Within r²SCAN + SOC, holes in orthorhombic Ca2ZnO3 (No. 71) is found to have a Seebeck coefficient S at T = 900 K and doping concentration 1e+18 cm⁻³ of 874 μV/K, a Seebeck coefficient S at T = 900 K and doping concentration 1e+19 cm⁻³ of 676 μV/K, a Seebeck coefficient S at T = 900 K and doping concentration 1e+20 cm⁻³ of 477 μV/K and a Seebeck coefficient S at T = 900 K and doping concentration 1e+21 cm⁻³ of 279 μV/K.
Within r²SCAN + SOC, electrons as charge carriers in orthorhombic Ag3(NO3)2(N3) (No. 36) is found to have a Seebeck coefficient S at T = 900 K and doping concentration 1e+18 cm⁻³ of -768 μV/K, a Seebeck coefficient S at T = 900 K and doping concentration 1e+19 cm⁻³ of -570 μV/K, a Seebeck coefficient S at T = 900 K and doping concentration 1e+20 cm⁻³ of -372 μV/K and a Seebeck coefficient S at T = 900 K and doping concentration 1e+21 cm⁻³ of -174 μV/K.
Within r²SCAN + SOC, holes in monoclinic Ba6Ge2NF (No. 14) (remark: The undoped crystal's own electrons and holes change the coefficient by 10 μV/K or more up to 10¹⁸ per cm³ at 600 K and up to 10¹⁹ at 900 K, and the second set's often at heavier doping and lower temperature too. Those values hang on the gap, and on giving electrons and holes the same relaxation time. r2SCAN usually makes a gap too narrow. HSE06 gives these bands a gap of 0.78 eV) is found to have a Seebeck coefficient S at T = 900 K and doping concentration 1e+18 cm⁻³ of 27 μV/K, a Seebeck coefficient S at T = 900 K and doping concentration 1e+19 cm⁻³ of 331 μV/K, a Seebeck coefficient S at T = 900 K and doping concentration 1e+20 cm⁻³ of 345 μV/K and a Seebeck coefficient S at T = 900 K and doping concentration 1e+21 cm⁻³ of 158 μV/K.
Holes in tetragonal LuOI (No. 129) was studied in r²SCAN + SOC, where its Seebeck coefficient S at T = 900 K and doping concentration 1e+18 cm⁻³ equals 791 μV/K, its Seebeck coefficient S at T = 900 K and doping concentration 1e+19 cm⁻³ equals 593 μV/K, its Seebeck coefficient S at T = 900 K and doping concentration 1e+20 cm⁻³ equals 395 μV/K and its Seebeck coefficient S at T = 900 K and doping concentration 1e+21 cm⁻³ equals 200 μV/K.